N_{O} in zircon-type scandium phosphate [No. 141] (in the growth regime where the defect forms most readily) was studied in r²SCAN with HSE06 band edges, where its E_f(q = 0, EF = E_VBM) equals 2.31 eV and its E_f(q = -1, EF = E_VBM) equals 4.89 eV. orthorhombic gallium tantalate [No. 65] was studied in optB88-vdW (remark: without LO-TO splitting), where its highest phonon wavenumber at q = 0 (without LO–TO splitting) equals 810 1/cm. Within r²SCAN, Y4Mg5Sn6 [Cmc21] is found to have an Y 4d orbital occupancy per atom of 2.1, a mean energy of the filled yttrium 4d states measured from the Fermi level of -2.30 eV, a Sn 5s orbital occupancy per atom of 1.5, a mean energy of the filled tin 5s states measured from the Fermi level of -7.80 eV, a Sn 5p orbital occupancy per atom of 3.7 and a mean energy of the filled tin 5p states measured from the Fermi level of -2.41 eV. Ti3Ru2Ir [P4/mmm] was studied in r²SCAN, where its density of states within about 0.2 eV of the Fermi energy equals 0.567 states/eV per atom, its direction-averaged Drude plasma frequency equals 4.232 eV, its intraband plasma frequency ωp (E ∥ ab) equals 4.630 eV, its Drude plasma energy ħω_p along the c axis equals 3.294 eV, its (ρλ)_avg over directions equals 12.67 10⁻¹⁶ Ω m² and its basal-plane ρλ equals 10.36 10⁻¹⁶ Ω m². Within r²SCAN, a nearest-neighbor N_{O}–Al_{Ge} pair in rutile germanium dioxide [No. 136] (remark: Al_Ge–N_O(+4) may not be converged; Al_Ge–N_O(+3) has rearranged away from the named sites) is found to have a charge-state transition level (+3/+4) referenced to the VBM of -0.19 eV. Pna21 ZnGeN2(010) on F-43m AlP(110) was studied in r²SCAN+rVV10, where its work of separation W_sep equals 1.77 J m-2, its shortest distance across the interface equals 1.76 Å and its interfacial dipole shift equals -0.37 eV. orthorhombic In5GaP4Sb2 [No. 21] (under uniaxial strain of +1% in the [010] direction) was studied in MS2, where its computed direct band gap equals 0.244 eV. the tetragonal nickel nitrate(110) surface [No. 88] was studied in r²SCAN+U+rVV10, where its surface formation energy equals 0.40 J m-2.